{"formula": "H3 O6 V2", "sg": "P-1", "xc": "r2SCAN+U", "electron DOS effective mass [m0]": 8.4, "conduction band effective density of states N_c at 300 K [cm^-3]": 6.2e+20, "gap to the next-higher conduction band in the same spin channel [eV]": 0.02, "separation between the spin-up and spin-down conduction band minima [eV]": 0.18, "effective hole mass [m0]": 44, "in-plane hole effective mass [m0]": 30}
{"formula": "orthorhombic BaCu2S2", "xc": "r2SCAN meta-GGA", "effective mass of electrons along the crystallographic b axis [m0]": 0.32, "a-axis electron effective mass [m0]": 1.6, "electron m* (∥ c) [m0]": 3.2}
{"formula": "delafossite copper(I) aluminate", "sg": "R-3m", "xc": "HSE06 hybrid DFT", "lowest Γ-point phonon frequency excluding acoustic modes (imaginary reported as negative) [cm-1]": 152.3}
{"formula": "O6 Sc2 Sr1 Ti1", "sg": "P-3m1", "case": "constrained to the SrSc2HfO6 lattice", "xc": "PBEsol+DMFT", "maximum dynamically screened moment of a d shell in the paramagnetic state [μB]": 0.000, "largest instantaneous d-shell moment m_inst [μB]": 1.141}
{"formula": "germanium(IV) sulfate (Ge(SO4)2)", "sg": "C2/c", "xc": "r2SCAN meta-GGA", "r2SCAN electronic dielectric constant": 2.50}
{"formula": "Ge3 Ni1 Sc2", "sg": "Cm", "xc": "r2SCAN meta-GGA", "4p orbital population per Ge atom (occupied states)": 3.0, "band center ε_4p − E_F of occupied Ge states [eV]": -3.55}
{"formula": "La2MgNi3Sn4", "sg": "P-4m2", "xc": "r2SCAN meta-GGA", "ρλ product along the least favorable axis [×10⁻¹⁶ Ω m²]": 28.4}
{"formula": "aluminum thiophosphate (AlPS4)", "sg": "P222", "xc": "r2SCAN+rVV10 and r2SCAN", "frequency of the most intense Raman mode [cm-1]": 426, "% of total integrated Raman intensity in the dominant peak": 43, "absolute Raman scattering efficiency of the strongest line [×10⁻⁹ per cm per sr]": 610, "Raman scattering efficiency integrated over the whole spectrum [×10⁻⁹ per cm per sr]": 1400, "mean optical dielectric constant": 3.81}
{"formula": "C1 O7 Sc2 Si1", "sg": "P-1", "xc": "r2SCAN meta-GGA", "elastic stiffness constant C24 [GPa]": -3.0, "elastic stiffness constant C25 [GPa]": 9.8, "elastic stiffness constant C26 [GPa]": 15.8, "elastic stiffness constant C34 [GPa]": -23.3, "elastic stiffness constant C35 [GPa]": 9.0, "elastic stiffness constant C36 [GPa]": 1.8}
{"formula": "Al1 Mg2 Ti1", "sg": "P4/mmm", "xc": "MACE-MPA-0 (machine-learned potential)", "remark": "without LO-TO splitting", "ω_max(Γ) [cm-1]": 301}
{"formula": "Co5 Fe3", "sg": "R-3m", "xc": "r2SCAN meta-GGA", "ε″ (interband, 3 eV)": 20, "ε″ (interband, 5 eV)": 4.6}
{"formula": "amorphous Sn72Ge28 oxide", "xc": "r2SCAN meta-GGA", "remark": "a learned potential made the glass", "zero-frequency dielectric constant": 13.194}
{"formula": "S1 Si12 Y16", "sg": "P1", "case": "nonmagnetic calculation", "xc": "r2SCAN meta-GGA", "cell volume per atom [Å³ per atom]": 24}
{"formula": "Cd1 Hg1 Mg1 S4 Zn1", "sg": "Cm", "xc": "PBEsol+D3(BJ)", "hole effective mass (harmonic mean over directions) [m0]": 0.289}
{"formula": "Ni3 Pd3 Ti2", "sg": "Pmmm", "xc": "r2SCAN meta-GGA", "C_abs/V of a small sphere in water (400–700 nm) [μm²/μm³]": 7.4, "C_abs/V of a small sphere in water (700–1350 nm) [μm²/μm³]": 1.6}
{"formula": "Ga4 Mn3 Ni9", "sg": "Pm-3m", "xc": "r2SCAN meta-GGA", "m(Mn) [μB]": 3.67}
{"formula": "Cl6 Cs2 K3 Tl1", "sg": "C2/m", "xc": "r2SCAN+rVV10", "effective mass of electrons along the crystallographic b axis [m0]": 0.61, "electron effective mass perpendicular to the ab plane [m0]": 1.2, "a-axis electron effective mass [m0]": 3.0}
{"formula": "Hf1 Mg5 Rh6", "sg": "Cmmm", "xc": "r2SCAN meta-GGA", "bandwidth of hyperbolic dispersion [eV]": 0.00, "absorptive part ε_2 of the interband dielectric function averaged from 800 to 2500 nm": 27}
{"formula": "ilmenite ferrous titanate", "sg": "R-3", "xc": "r2SCANh", "remark": "in its own antiferromagnetic order", "magnetization M [Bohr magnetons per atom]": 0.0}
{"formula": "V3Ge", "sg": "P4/mmm", "xc": "r2SCAN meta-GGA", "largest spin magnetic moment in an atom-centered sphere [μB]": 0.81, "stabilization energy of the best altermagnetic state over the best competing magnetic state [meV per magnetic atom]": -12}
{"formula": "amorphous Si59B41 oxide", "xc": "r2SCAN with HSE06's shift", "remark": "a learned potential made the glass", "calculated band gap energy by the Tauc method [eV]": 8.287, "n at 633 nm": 1.471}
{"formula": "Ca3Fe2Re2O12", "sg": "P1", "xc": "r2SCAN+U", "E_hull [meV per atom]": 29, "crystallographic density D_x [g/cc]": 5.83, "SOC-corrected formation energy [eV atom⁻¹]": -2.338}
{"formula": "As2 Cl9 K1 Rb2", "sg": "P321", "xc": "r2SCAN+rVV10", "4p orbital population per Rb atom (occupied states)": 6.0, "occupied Rb 4p band center relative to the valence band maximum [eV]": -9.85, "3p orbital population per K atom (occupied states)": 6.0, "occupied K 3p band center relative to the valence band maximum [eV]": -12.93, "4s orbital population per As atom (occupied states)": 1.9, "occupied As 4s band center relative to the valence band maximum [eV]": -9.60}
{"formula": "Ir1 Rh3 Sn4", "sg": "Pm", "case": "193Ir nuclear gamma resonance (NGR) spectrum", "xc": "r2SCAN meta-GGA", "iridium isomer shift referenced to metallic iridium [mm/s]": -0.36}